First-principles data

| compound | symmetry | functional | remark | result |
|---|---|---|---|---|
| Co$_{3}$VSe$_{4}$ | No. 160 | r2SCAN+rVV10 | - | total magnetic moment 0.00 μB per formula unit |
| Li$_{8}$Mn$_{3}$Ge$_{4}$O$_{15}$ | No. 1 | r2SCAN+U | the magnetic order is undecided | magnetic moment per formula unit 5.00 μB |
| AgMgBeAlTe$_{4}$ | No. 7 | r2SCAN+rVV10 | - | net moment per formula unit 0.00 μB |
| copper zinc silicon sulfide (Cu$_{2}$ZnSiS$_{4}$) | No. 63 | r²SCAN | - | total spin moment per formula unit 0.00 μB |
| ZrNiCu$_{2}$ | No. 59 | r²SCAN | - | total spin moment 0.00 μB per formula unit |
| BaLaO | No. 129 | r²SCAN | the magnetic order is undecided | magnetic moment 0.68 μB/formula unit |
| sodium hydroxide (NaOH) | No. 38 | r2SCAN+D3 | - | total magnetic moment 0.00 μB per formula unit |
| Be$_{13}$Si$_{2}$P$_{6}$ | No. 217 | r²SCAN | - | total magnetic moment per formula unit 0.00 μB |
| Hf$_{2}$V$_{3}$Fe | No. 194 | r²SCAN | - | total magnetic moment per formula unit 0.00 μB |
| Ag$_{2}$AlFeS$_{4}$ | No. 82 | PBEsol | another spin order may be lower | net magnetic moment 4.67 μB per formula unit |
| PbLu2Se4 | Cmc21 | HSE06+D3 | - | total spin moment per formula unit 0.00 μB |
| LaZnAl$_{3}$ | No. 107 | r²SCAN | - | magnetic moment 0.00 μB per formula unit |
| LuFeNO | No. 123 | HSE06 | another spin order may be lower | magnetic moment per formula unit 4.0 μB |
| USn2 | Cmmm | r²SCAN | - | net magnetisation per formula unit 0.00 Bohr magnetons |
| CaV$_{2}$O$_{4}$ | No. 70 | r2SCAN+U | - | magnetic moment per formula unit 0.00 μB |
| ilmenite NiTiO3 | R-3 | r²SCAN | not the ground state | M$_{tot}$ 2.0 μB per formula unit |
| monoclinic sodium nickelate | - | vdW-DF-cx | - | magnetic moment 1.0 μB per formula unit |
| Ba2HfNbTe6 | P21/m | r²SCAN | the magnetic order is undecided | magnetic moment 1.02 μB/formula unit |
| Na$_{2}$MnCl$_{4}$ | No. 55 | WC | other calculations of this phase find no net moment | M$_{tot}$ 5.00 μB per formula unit |
| GdBiO$_{3}$ | No. 148 | r²SCAN | - | net magnetisation per formula unit 0.00 Bohr magnetons |
| LuNi4B | P6/mmm | r2SCAN+rVV10 | - | net magnetic moment 0.00 μB/formula unit |
| GeVO$_{4}$ | No. 109 | r2SCAN+U | - | total spin moment 0.00 μB/formula unit |
| ZrTaP | No. 62 | r2SCAN+rVV10 | - | M$_{tot}$ 0.00 μB per formula unit |
| ε-tricobalt nitride | - | RPBE | other calculations of this phase find no net moment | magnetic moment per formula unit 2.98 μB |